Stillinger-Weber (force field) gives Cd6SSe2Te3 (#25) a bulk modulus of 48 GPa.
r²SCAN gives ScNbPd14 (P4/mmm) a unscreened plasma energy of free electrons of 3.88 eV, a least unscreened plasma energy over polarisations of 3.36 eV, a lowest plasmon of 8.48 eV, a plasmonic quality −ε1/ε2 at 633 nm of 0.25, a sunlight absorbed by an opaque piece of 35 % and a daylight through a 10 nm film of 16 %.
r²SCAN gives a (10-14)-oriented surface of intermetallic Li6MgGa2 (#166) a work function of 3.10 eV.
r2SCAN+D3(BJ) gives the sodium calcium chloride NaCaCl3 (#161) (remark: doubtful: it includes the strain energy of another functional's geometry) a formation energy of -2.53 eV per atom.
r²SCAN gives Pb4Sn3WO13 (R3m) a mean Bader charge (Pb) of 1.40 e, a mean Bader charge (Sn) of 2.60 e, a mean Bader charge (W) of 3.17 e and a mean Bader charge (O) of -1.27 e.
r2SCAN with spin–orbit coupling gives hole transport in Cu3Au-type PbPt3 (remark: The undoped crystal's own electrons and holes change the coefficient by 10 μV/K or more up to 10²¹ per cm³ at 300 K, up to 10²¹ at 600 K and up to 10²¹ at 900 K, and the second set's often at heavier doping and lower temperature too. Those values hang on the overlap, and on giving electrons and holes the same relaxation time. HSE06 gives these bands no gap) a Seebeck coefficient at 300 K (doping 1e+18 per cm³) of 29 μV/K, a Seebeck coefficient at 300 K (doping 1e+19 per cm³) of 29 μV/K, a Seebeck coefficient at 300 K (doping 1e+20 per cm³) of 30 μV/K and a Seebeck coefficient at 300 K (doping 1e+21 per cm³) of 32 μV/K.
r2SCAN with HSE06 band edges gives Al vacancy in TiFeIrAl (F-43m) a transition level above valence band (0/-1) of 0.00 eV, a transition level below conduction band (0/-1) of 1.62 eV, a transition level above valence band (-1/-2) of 0.01 eV, a transition level below conduction band (-1/-2) of 1.61 eV, a transition level above valence band (-2/-3) of 0.03 eV and a transition level below conduction band (-2/-3) of 1.59 eV.
r²SCAN gives the calcium silver tungsten oxide Ca2AgWO6 (#14) a gap slope with pressure of 0.5 meV/GPa, a calculated gap slope with log volume of -0.06 eV, a calculated least direct gap slope with log volume of 0.19 eV, a log moment slope with log volume of 0.21 and a hydrostatic bulk modulus of 127 GPa.
r²SCAN gives Hf2CrCo3 (R-3m) a log moment slope with log volume of 2.53 and a hydrostatic bulk modulus of 141 GPa.
r²SCAN gives the (211) surface of Ta5W4 (I4/mmm) a surface energy of 3.32 J/m².
r2SCAN with spin–orbit coupling predicts that skutterudite Sn3Ir2Se3 (R-3) has a valence spin splitting of 0.00 meV, a valence spin splitting coefficient α of 0.00 eV Å, a conduction spin splitting of 0.00 meV and a conduction spin splitting coefficient α of 0.00 eV Å.
r2SCAN+rVV10 with HSE06 band edges predicts that Fm-3m Ni(110) on P-62m NaO(10-10) (remark: this method failed a lab check: a barrier's change between two metals on one substrate) has an electron barrier of 1.12 eV and a hole barrier of 2.85 eV.
r²SCAN gives a (01-12)-oriented surface of intermetallic Sr3Ag2 (#148) (Ag-terminated, with Sr beneath) a work function of 2.98 eV.
r2SCAN+rVV10 predicts that the (10-11) surface of V7Co6 (R-3m) (8.0 Å film) has a density of states within about 0.2 eV of the Fermi level of 1.375 states/eV per atom.
r²SCAN gives the strontium palladium phosphide SrPdP (#198) a mean Bader basin volume (Sr) of 19.3 Å³, a mean Bader basin volume (Pd) of 23.9 Å³ and a mean Bader basin volume (P) of 23.1 Å³.
r2SCAN+rVV10 gives rock-salt SrS (Fm-3m) an elastic constant (C11) of 126 GPa, an elastic constant (C12) of 18.4 GPa and an elastic constant (C44) of 27.4 GPa.
r2SCAN shifted to the HSE06 gap gives TlP4N7 (Pmn21) a refractive index at 589 nm (along a) of 2.21, a refractive index at 589 nm (along b) of 2.17 and a refractive index at 589 nm (along c) of 2.16.
LDA+SOC gives L12 CrPt3 (Pm-3m) a density of states within about 0.2 eV of the Fermi level of 1.212 states/eV per atom, a mean Fermi velocity of 2.495 10⁵ m/s and a largest spin moment on one atom of 2.516 μB. When CrPt3 (Pm-3m) is measured, the ordered moment is 2.22 μB (for Cr, 300 K, ordered alloy).
r2SCAN with HSE06 band edges gives Cl at the O position in ordered Mg0.75Zn0.25O (#215) (in the growth that favours it most) (remark: further charges may be stable) a formation energy with Fermi level at valence band top (charge +1) of -1.81 eV and a formation energy with Fermi level at valence band top (charge 0) of 2.52 eV.
r²SCAN gives CsTe2O6 (#166) (at 600 K) a lattice thermal conductivity of 1.5 W/(m K), an isotopically pure lattice thermal conductivity of 1.5 W/(m K), a lattice thermal conductivity in 100 nm grains of 1.4 W/(m K), a lattice thermal diffusivity of 0.60 mm²/s, an isochoric heat capacity of 2.46 MJ/(m³ K) and a heat capacity weighted anharmonic linewidth percent of frequency of 5.6.
r2SCAN with spin–orbit coupling gives ZnCu2Sr2O2S2 (#139) a undoped Seebeck coefficient (a, 900 K) of -193 μV/K and a undoped Seebeck coefficient (c, 900 K) of -810 μV/K.
r2SCAN+rVV10 predicts that CsLiPaS3 (Cmcm) has a volume of 27.3 Å³ per atom.
HSE predicts that Se at the O position (site 1 of 3) in BiBO3 (#14) (1 in 24) has a calculated widest gap near the Fermi level of 4.228 eV and a calculated gap between filled and empty levels of 4.228 eV.
r2SCAN+rVV10 gives Cu4Bi2O (Amm2) a calculated band gap of 0.00 eV.